r2SCAN gives BaFeIrAs2 (space group I-4m2) a mean Bader charge (Ba) of 1.31 e, a mean Bader charge (Fe) of 0.65 e, a mean Bader charge (Ir) of -0.67 e and a mean Bader charge (As) of -0.64 e.

r2SCAN+rVV10 gives rhombohedral Zr₃SbS₈ (space group R3̄m) a mean Bader charge (Zr) of 2.19 e, a mean Bader charge (Sb) of 1.54 e and a mean Bader charge (S) of -1.02 e.

r2SCAN predicts that Ni5SbAs (space group P4/mmm) has a mean Bader charge (Ni) of 0.00 e, a mean Bader charge (Sb) of 0.25 e and a mean Bader charge (As) of -0.26 e.

r2SCAN predicts that tetragonal Sc₂Ru₅AlSi₂ (space group P4/mbm) has a mean Bader charge (Sc) of 1.63 e, a mean Bader charge (Ru) of -1.29 e, a mean Bader charge (Al) of 1.74 e and a mean Bader charge (Si) of 0.72 e.

r2SCAN gives triclinic lanthanum tantalum oxynitride (LaTaON₂) (space group P1) a mean Bader charge (La) of 2.03 e, a mean Bader charge (Ta) of 2.69 e, a mean Bader charge (O) of -1.38 e and a mean Bader charge (N) of -1.67 e.

r2SCAN gives tetragonal Fe₂RhPt₄Cu (space group P4mm) a mean Bader charge (Fe) of 0.80 e, a mean Bader charge (Rh) of 0.21 e, a mean Bader charge (Pt) of -0.55 e and a mean Bader charge (Cu) of 0.37 e.

r2SCAN gives hexagonal SrTiAsO (space group P6₃mc) a mean Bader charge (Sr) of 1.54 e, a mean Bader charge (Ti) of 1.58 e, a mean Bader charge (As) of -1.76 e and a mean Bader charge (O) of -1.36 e.

r2SCAN+rVV10 predicts that monoclinic KAgHg₂Cl₆ (space group C2/c) has a mean Bader charge (K) of 0.87 e, a mean Bader charge (Ag) of 0.60 e, a mean Bader charge (Hg) of 0.90 e and a mean Bader charge (Cl) of -0.55 e.